Simulation summary

Within HSE06+SOC, holes in the valence band of MoO$_3$ in P4/nmm, #129 is found to have a Seebeck coefficient α for a doping density of 1e+18/cm³ at 900 K of -258 μV K⁻¹, a Seebeck coefficient α for a doping density of 1e+19/cm³ at 900 K of 394 μV K⁻¹, a Seebeck coefficient α for a doping density of 1e+20/cm³ at 900 K of 346 μV K⁻¹ and a Seebeck coefficient α for a doping density of 1e+21/cm³ at 900 K of 151 μV K⁻¹.
Within r2SCAN+SOC, electrons in LiGa in Fd-3m (remark: The undoped crystal's own electrons and holes change the coefficient by 10 μV/K or more up to 10²¹ per cm³ at 300 K, up to 10²¹ at 600 K and up to 10²¹ at 900 K, and the second set's often at heavier doping and lower temperature too. Those values hang on the overlap, and on giving electrons and holes the same relaxation time. r2SCAN can close a real gap. HSE06 gives these bands no gap) is found to have a Seebeck coefficient α for a doping density of 1e+18/cm³ at 900 K of -11 μV K⁻¹, a Seebeck coefficient α for a doping density of 1e+19/cm³ at 900 K of -12 μV K⁻¹, a Seebeck coefficient α for a doping density of 1e+20/cm³ at 900 K of -21 μV K⁻¹ and a Seebeck coefficient α for a doping density of 1e+21/cm³ at 900 K of -79 μV K⁻¹.
Holes in the valence band of WMo$_3$Se$_4$S$_4$ in P3m1, #156 was studied in r2SCAN+SOC (remark: The undoped crystal's own electrons and holes change the coefficient by 10 μV/K or more up to 10¹⁸ per cm³ at 600 K and up to 10¹⁹ at 900 K, and the second set's often at heavier doping and lower temperature too. Those values hang on the gap, and on giving electrons and holes the same relaxation time. r2SCAN usually makes a gap too narrow. HSE06 gives these bands a gap of 0.90 eV), where its Seebeck coefficient α for a doping density of 1e+18/cm³ at 900 K equals 17 μV K⁻¹, its Seebeck coefficient α for a doping density of 1e+19/cm³ at 900 K equals 364 μV K⁻¹, its Seebeck coefficient α for a doping density of 1e+20/cm³ at 900 K equals 269 μV K⁻¹ and its Seebeck coefficient α for a doping density of 1e+21/cm³ at 900 K equals 122 μV K⁻¹.
Within HSE06+SOC, electrons as charge carriers in Ca$_2$Mg$_2$As$_2$O in I4/mmm, #139 is found to have a Seebeck coefficient α for a doping density of 1e+18/cm³ at 900 K of -498 μV K⁻¹, a Seebeck coefficient α for a doping density of 1e+19/cm³ at 900 K of -303 μV K⁻¹ and a Seebeck coefficient α for a doping density of 1e+20/cm³ at 900 K of -130 μV K⁻¹.
Electrons as charge carriers in Cu$_2$SnTe$_3$ in Imm2, #44 was studied in r2SCAN+SOC (remark: The undoped crystal's own electrons and holes change the coefficient by 10 μV/K or more up to 10²⁰ per cm³ at 300 K, up to 10²⁰ at 600 K and up to 10²⁰ at 900 K, and the second set's often at heavier doping and lower temperature too. Those values hang on the overlap, and on giving electrons and holes the same relaxation time. r2SCAN can close a real gap. HSE06 gives these bands no gap), where its Seebeck coefficient α for a doping density of 1e+18/cm³ at 900 K equals -15 μV K⁻¹, its Seebeck coefficient α for a doping density of 1e+19/cm³ at 900 K equals -17 μV K⁻¹, its Seebeck coefficient α for a doping density of 1e+20/cm³ at 900 K equals -37 μV K⁻¹ and its Seebeck coefficient α for a doping density of 1e+21/cm³ at 900 K equals -84 μV K⁻¹.
Within r2SCAN+SOC, electrons in kermesite (Sb2OS2) in P-1 is found to have a Seebeck coefficient α for a doping density of 1e+18/cm³ at 900 K of -636 μV K⁻¹, a Seebeck coefficient α for a doping density of 1e+19/cm³ at 900 K of -438 μV K⁻¹, a Seebeck coefficient α for a doping density of 1e+20/cm³ at 900 K of -240 μV K⁻¹ and a Seebeck coefficient α for a doping density of 1e+21/cm³ at 900 K of -43 μV K⁻¹.
Electrons as charge carriers in Rb$_2$Pt$_3$S$_4$ in Fmmm, #69 was studied in r2SCAN+SOC, where its Seebeck coefficient α for a doping density of 1e+18/cm³ at 900 K equals -745 μV K⁻¹, its Seebeck coefficient α for a doping density of 1e+19/cm³ at 900 K equals -548 μV K⁻¹, its Seebeck coefficient α for a doping density of 1e+20/cm³ at 900 K equals -350 μV K⁻¹ and its Seebeck coefficient α for a doping density of 1e+21/cm³ at 900 K equals -156 μV K⁻¹.
Electrons as charge carriers in Na$_6$Ge$_2$S$_7$ in C2/c, #15 was studied in r2SCAN+SOC, where its Seebeck coefficient α for a doping density of 1e+18/cm³ at 900 K equals -549 μV K⁻¹, its Seebeck coefficient α for a doping density of 1e+19/cm³ at 900 K equals -353 μV K⁻¹ and its Seebeck coefficient α for a doping density of 1e+20/cm³ at 900 K equals -168 μV K⁻¹.
Holes in the valence band of Y$_2$ZnS$_4$ in Pnma, #62 was studied in r2SCAN+SOC, where its Seebeck coefficient α for a doping density of 1e+18/cm³ at 900 K equals 690 μV K⁻¹, its Seebeck coefficient α for a doping density of 1e+19/cm³ at 900 K equals 492 μV K⁻¹, its Seebeck coefficient α for a doping density of 1e+20/cm³ at 900 K equals 297 μV K⁻¹ and its Seebeck coefficient α for a doping density of 1e+21/cm³ at 900 K equals 123 μV K⁻¹.
Electrons as charge carriers in Sr$_4$SbAsO in I4mm, #107 was studied in r2SCAN+SOC, where its Seebeck coefficient α for a doping density of 1e+18/cm³ at 900 K equals -508 μV K⁻¹, its Seebeck coefficient α for a doping density of 1e+19/cm³ at 900 K equals -313 μV K⁻¹ and its Seebeck coefficient α for a doping density of 1e+20/cm³ at 900 K equals -143 μV K⁻¹.
Holes in RbSb2(PO4)(SO4)2 in P-1 was studied in HSE06+SOC, where its Seebeck coefficient α for a doping density of 1e+18/cm³ at 900 K equals 778 μV K⁻¹, its Seebeck coefficient α for a doping density of 1e+19/cm³ at 900 K equals 580 μV K⁻¹, its Seebeck coefficient α for a doping density of 1e+20/cm³ at 900 K equals 382 μV K⁻¹ and its Seebeck coefficient α for a doping density of 1e+21/cm³ at 900 K equals 182 μV K⁻¹.
Electrons in LiGaS2 in Pna21 was studied in r2SCAN+SOC, where its Seebeck coefficient α for a doping density of 1e+18/cm³ at 900 K equals -708 μV K⁻¹, its Seebeck coefficient α for a doping density of 1e+19/cm³ at 900 K equals -511 μV K⁻¹, its Seebeck coefficient α for a doping density of 1e+20/cm³ at 900 K equals -324 μV K⁻¹ and its Seebeck coefficient α for a doping density of 1e+21/cm³ at 900 K equals -163 μV K⁻¹.
Electrons in Ag6TeO6 in R-3 was studied in r2SCAN+SOC (remark: The undoped crystal's own electrons and holes change the coefficient by 10 μV/K or more up to 10¹⁹ per cm³ at 600 K and up to 10¹⁹ at 900 K, and the second set's often at heavier doping and lower temperature too. Those values hang on the gap, and on giving electrons and holes the same relaxation time. r2SCAN usually makes a gap too narrow. HSE06 gives these bands a gap of 1.20 eV), where its Seebeck coefficient α for a doping density of 1e+18/cm³ at 900 K equals -160 μV K⁻¹, its Seebeck coefficient α for a doping density of 1e+19/cm³ at 900 K equals -184 μV K⁻¹ and its Seebeck coefficient α for a doping density of 1e+20/cm³ at 900 K equals -176 μV K⁻¹.
Within HSE06+SOC, holes in the valence band of Mo$_3$Te$_2$S$_4$ in P3m1, #156 is found to have a Seebeck coefficient α for a doping density of 1e+18/cm³ at 900 K of -10 μV K⁻¹, a Seebeck coefficient α for a doping density of 1e+19/cm³ at 900 K of -10 μV K⁻¹, a Seebeck coefficient α for a doping density of 1e+20/cm³ at 900 K of -7 μV K⁻¹ and a Seebeck coefficient α for a doping density of 1e+21/cm³ at 900 K of 14 μV K⁻¹.
Within HSE06+SOC, electrons as charge carriers in K$_2$MoO$_2$S$_2$ in C2/c, #15 is found to have a Seebeck coefficient α for a doping density of 1e+18/cm³ at 900 K of -709 μV K⁻¹, a Seebeck coefficient α for a doping density of 1e+19/cm³ at 900 K of -511 μV K⁻¹, a Seebeck coefficient α for a doping density of 1e+20/cm³ at 900 K of -312 μV K⁻¹ and a Seebeck coefficient α for a doping density of 1e+21/cm³ at 900 K of -115 μV K⁻¹.
Electrons in KPrTe2 in R-3m was studied in HSE06, where its Seebeck coefficient α for a doping density of 1e+18/cm³ at 900 K equals -669 μV K⁻¹, its Seebeck coefficient α for a doping density of 1e+19/cm³ at 900 K equals -471 μV K⁻¹, its Seebeck coefficient α for a doping density of 1e+20/cm³ at 900 K equals -277 μV K⁻¹ and its Seebeck coefficient α for a doping density of 1e+21/cm³ at 900 K equals -112 μV K⁻¹.
Within r2SCAN+SOC, electrons as charge carriers in As$_5$Te$_7$I in Cm, #8 (remark: The undoped crystal's own electrons and holes change the coefficient by 10 μV/K or more up to 10¹⁹ per cm³ at 600 K and up to 10²⁰ at 900 K, and the second set's often at heavier doping and lower temperature too. Those values hang on the gap, and on giving electrons and holes the same relaxation time. r2SCAN usually makes a gap too narrow. HSE06 gives these bands a gap of 0.57 eV) is found to have a Seebeck coefficient α for a doping density of 1e+18/cm³ at 900 K of -166 μV K⁻¹, a Seebeck coefficient α for a doping density of 1e+19/cm³ at 900 K of -206 μV K⁻¹, a Seebeck coefficient α for a doping density of 1e+20/cm³ at 900 K of -216 μV K⁻¹ and a Seebeck coefficient α for a doping density of 1e+21/cm³ at 900 K of -83 μV K⁻¹.
Electrons in GeSb2Se4 in R3m was studied in HSE06+SOC, where its Seebeck coefficient α for a doping density of 1e+18/cm³ at 900 K equals -3 μV K⁻¹, its Seebeck coefficient α for a doping density of 1e+19/cm³ at 900 K equals -48 μV K⁻¹, its Seebeck coefficient α for a doping density of 1e+20/cm³ at 900 K equals -178 μV K⁻¹ and its Seebeck coefficient α for a doping density of 1e+21/cm³ at 900 K equals -91 μV K⁻¹.
Within HSE06+SOC, electrons as charge carriers in HgBeSe$_2$ in I$\bar{4}$2d, #122 is found to have a Seebeck coefficient α for a doping density of 1e+18/cm³ at 900 K of -408 μV K⁻¹, a Seebeck coefficient α for a doping density of 1e+19/cm³ at 900 K of -219 μV K⁻¹ and a Seebeck coefficient α for a doping density of 1e+20/cm³ at 900 K of -85 μV K⁻¹.
Electrons as charge carriers in SrAs$_3$ in C2/m, #12 was studied in r2SCAN+SOC (remark: The undoped crystal's own electrons and holes change the coefficient by 10 μV/K or more up to 10²⁰ per cm³ at 300 K, up to 10²⁰ at 600 K and up to 10²⁰ at 900 K, and the second set's often at heavier doping and lower temperature too. Those values, of which some even have their sign reversed, hang on the overlap, and on giving electrons and holes the same relaxation time. r2SCAN can close a real gap), where its Seebeck coefficient α for a doping density of 1e+18/cm³ at 900 K equals -8 μV K⁻¹, its Seebeck coefficient α for a doping density of 1e+19/cm³ at 900 K equals -10 μV K⁻¹, its Seebeck coefficient α for a doping density of 1e+20/cm³ at 900 K equals -34 μV K⁻¹ and its Seebeck coefficient α for a doping density of 1e+21/cm³ at 900 K equals -92 μV K⁻¹.
Within r2SCAN+SOC, holes in the valence band of Y$_3$InO$_6$ in R$\bar{3}$, #148 is found to have a Seebeck coefficient α for a doping density of 1e+18/cm³ at 900 K of 828 μV K⁻¹, a Seebeck coefficient α for a doping density of 1e+19/cm³ at 900 K of 630 μV K⁻¹, a Seebeck coefficient α for a doping density of 1e+20/cm³ at 900 K of 431 μV K⁻¹ and a Seebeck coefficient α for a doping density of 1e+21/cm³ at 900 K of 232 μV K⁻¹.
Within r2SCAN+SOC, holes in the valence band of Sr$_5$CaTe$_6$ in C2/m, #12 is found to have a Seebeck coefficient α for a doping density of 1e+18/cm³ at 900 K of 613 μV K⁻¹, a Seebeck coefficient α for a doping density of 1e+19/cm³ at 900 K of 415 μV K⁻¹, a Seebeck coefficient α for a doping density of 1e+20/cm³ at 900 K of 225 μV K⁻¹ and a Seebeck coefficient α for a doping density of 1e+21/cm³ at 900 K of 80 μV K⁻¹.
Within r2SCAN+SOC, holes in the valence band of orthorhombic Sb$_2$S$_3$ is found to have a Seebeck coefficient α for a doping density of 1e+18/cm³ at 900 K of 744 μV K⁻¹, a Seebeck coefficient α for a doping density of 1e+19/cm³ at 900 K of 551 μV K⁻¹, a Seebeck coefficient α for a doping density of 1e+20/cm³ at 900 K of 355 μV K⁻¹ and a Seebeck coefficient α for a doping density of 1e+21/cm³ at 900 K of 174 μV K⁻¹.
Within r2SCAN+SOC, electrons as charge carriers in Sc$_2$Rh$_5$GeB$_2$ in P4/mbm, #127 (remark: The undoped crystal's own electrons and holes change the coefficient by 10 μV/K or more up to 10²¹ per cm³ at 300 K, up to 10²¹ at 600 K and up to 10²¹ at 900 K, and the second set's often at heavier doping and lower temperature too. Those values hang on the overlap, and on giving electrons and holes the same relaxation time. r2SCAN can close a real gap. HSE06 gives these bands no gap) is found to have a Seebeck coefficient α for a doping density of 1e+18/cm³ at 900 K of -34 μV K⁻¹, a Seebeck coefficient α for a doping density of 1e+19/cm³ at 900 K of -34 μV K⁻¹, a Seebeck coefficient α for a doping density of 1e+20/cm³ at 900 K of -33 μV K⁻¹ and a Seebeck coefficient α for a doping density of 1e+21/cm³ at 900 K of -32 μV K⁻¹.
Within HSE06+SOC, electrons as charge carriers in Ba$_4$SrTe$_5$ in R$\bar{3}$m, #166 is found to have a Seebeck coefficient α for a doping density of 1e+18/cm³ at 900 K of -618 μV K⁻¹, a Seebeck coefficient α for a doping density of 1e+19/cm³ at 900 K of -420 μV K⁻¹, a Seebeck coefficient α for a doping density of 1e+20/cm³ at 900 K of -227 μV K⁻¹ and a Seebeck coefficient α for a doping density of 1e+21/cm³ at 900 K of -86 μV K⁻¹.
Electrons in KCuZrS3 in Cmcm was studied in r2SCAN+SOC (remark: The undoped crystal's own electrons and holes change the coefficient by 10 μV/K or more up to 10¹⁹ per cm³ at 900 K, and the second set's often at heavier doping and lower temperature too. Those values hang on the gap, and on giving electrons and holes the same relaxation time. r2SCAN usually makes a gap too narrow. HSE06 gives these bands a gap of 1.49 eV), where its Seebeck coefficient α for a doping density of 1e+18/cm³ at 900 K equals -184 μV K⁻¹, its Seebeck coefficient α for a doping density of 1e+19/cm³ at 900 K equals -501 μV K⁻¹, its Seebeck coefficient α for a doping density of 1e+20/cm³ at 900 K equals -335 μV K⁻¹ and its Seebeck coefficient α for a doping density of 1e+21/cm³ at 900 K equals -134 μV K⁻¹.
Within r2SCAN+SOC, holes in the valence band of AgCuAl$_2$Te$_4$ in I$\bar{4}$2m, #121 (remark: The undoped crystal's own electrons and holes change the coefficient by 10 μV/K or more up to 10¹⁸ per cm³ at 900 K, and the second set's often at heavier doping and lower temperature too. Those values hang on the gap, and on giving electrons and holes the same relaxation time. r2SCAN usually makes a gap too narrow. HSE06 gives these bands a gap of 1.30 eV) is found to have a Seebeck coefficient α for a doping density of 1e+18/cm³ at 900 K of 568 μV K⁻¹, a Seebeck coefficient α for a doping density of 1e+19/cm³ at 900 K of 443 μV K⁻¹, a Seebeck coefficient α for a doping density of 1e+20/cm³ at 900 K of 261 μV K⁻¹ and a Seebeck coefficient α for a doping density of 1e+21/cm³ at 900 K of 123 μV K⁻¹.
Holes in the valence band of Pb$_3$Zr$_2$TiO$_9$ in Cm, #8 was studied in r2SCAN+SOC, where its Seebeck coefficient α for a doping density of 1e+18/cm³ at 900 K equals 698 μV K⁻¹, its Seebeck coefficient α for a doping density of 1e+19/cm³ at 900 K equals 500 μV K⁻¹, its Seebeck coefficient α for a doping density of 1e+20/cm³ at 900 K equals 308 μV K⁻¹ and its Seebeck coefficient α for a doping density of 1e+21/cm³ at 900 K equals 141 μV K⁻¹.
Electrons in ZnZrF6 in Fm-3m was studied in HSE06+SOC (remark: The electrons are so heavy that they may hop rather than move in bands, which the calculation assumes), where its Seebeck coefficient α for a doping density of 1e+18/cm³ at 900 K equals -933 μV K⁻¹, its Seebeck coefficient α for a doping density of 1e+19/cm³ at 900 K equals -735 μV K⁻¹, its Seebeck coefficient α for a doping density of 1e+20/cm³ at 900 K equals -537 μV K⁻¹ and its Seebeck coefficient α for a doping density of 1e+21/cm³ at 900 K equals -338 μV K⁻¹.
Electrons in CdV2O6 in C2/m was studied in HSE06+SOC, where its Seebeck coefficient α for a doping density of 1e+18/cm³ at 900 K equals -830 μV K⁻¹, its Seebeck coefficient α for a doping density of 1e+19/cm³ at 900 K equals -632 μV K⁻¹, its Seebeck coefficient α for a doping density of 1e+20/cm³ at 900 K equals -434 μV K⁻¹ and its Seebeck coefficient α for a doping density of 1e+21/cm³ at 900 K equals -237 μV K⁻¹.
Within HSE06+SOC, holes in La2Ti2O5S2 in I4/mmm is found to have a Seebeck coefficient α for a doping density of 1e+18/cm³ at 900 K of 663 μV K⁻¹, a Seebeck coefficient α for a doping density of 1e+19/cm³ at 900 K of 466 μV K⁻¹, a Seebeck coefficient α for a doping density of 1e+20/cm³ at 900 K of 277 μV K⁻¹ and a Seebeck coefficient α for a doping density of 1e+21/cm³ at 900 K of 145 μV K⁻¹.
Within HSE06+SOC, holes in YRhTe in F-43m is found to have a Seebeck coefficient α for a doping density of 1e+18/cm³ at 900 K of 482 μV K⁻¹, a Seebeck coefficient α for a doping density of 1e+19/cm³ at 900 K of 348 μV K⁻¹, a Seebeck coefficient α for a doping density of 1e+20/cm³ at 900 K of 178 μV K⁻¹ and a Seebeck coefficient α for a doping density of 1e+21/cm³ at 900 K of 78 μV K⁻¹.